DFT results

We ran r2SCAN on Sc8Rh [I4/mmm] and found that its plasma frequency is 2.27 eV, its r.m.s. Fermi speed is 2.16 ×10⁵ m/s, its ρλ is 22.7 ×10⁻¹⁶ Ω m², its smallest principal plasma frequency is 2.01 eV, its ωp,max is 2.73 eV and its product of resistivity and electron mean free path along the most favourable axis is 16.4 ×10⁻¹⁶ Ω m².